First-principles data

[r2SCAN] Ca2MnAu4Ga3 in P-4m2: E_hull = 42 meV atom⁻¹, cohesion energy = 3.53 eV per atom, D(EF) = 0.42 per eV per atom, γ_band = 9.8 mJ/(mol K²), theoretical density = 9.21 g/cc, energy of formation including the spin-orbit interaction = -0.586 eV per atom
[r2SCAN] As2CaNi3 in C2/m: E_hull = 0.0 meV atom⁻¹, cohesion energy = 4.27 eV per atom, D(EF) = 0.53 per eV per atom, γ_band = 7.44 mJ/(mol K²), theoretical density = 6.82 g/cc
[PBEsol+DMFT] Au2NiZn(110) surface in P4mm, slab thickness = 4.0 Å: γ = 8.100 mJ/(mol K²)
[r²SCAN+rVV10] BaBi4Mg6 in I4/mmm: E_hull = 117 meV atom⁻¹, cohesion energy = 2.50 eV per atom, D(EF) = 0.44 per eV per atom, γ_band = 11.3 mJ/(mol K²), theoretical density = 5.65 g/cc, energy of formation including the spin-orbit interaction = -0.357 eV per atom
[PBEsol+DMFT] Pd2LiSn in Fm-3m: γ = 3.280 mJ/(mol K²)
[r2SCAN] Ca(HSeO3)2·H2O in P-1: CV,m at 50 K = 45 J/(mol K), CV,m at 100 K = 102 J/(mol K), CV,m at 200 K = 171 J/(mol K), CV,m at 298 K = 213 J/(mol K), CV,m at 600 K = 274 J/(mol K), CV,m at 1000 K = 305 J/(mol K)
[r2SCAN] Mg2SbS in R-3m: E_hull = 115 meV atom⁻¹, cohesion energy = 3.17 eV per atom, D(EF) = 0.24 per eV per atom, γ_band = 2.20 mJ/(mol K²), theoretical density = 3.96 g/cc, energy of formation including the spin-orbit interaction = -0.940 eV per atom
[r2SCAN] PtSiZr2 in Amm2: E_hull = 77 meV atom⁻¹, cohesion energy = 6.45 eV per atom, D(EF) = 0.88 per eV per atom, γ_band = 8.32 mJ/(mol K²), theoretical density = 8.95 g/cc, energy of formation including the spin-orbit interaction = -1.025 eV per atom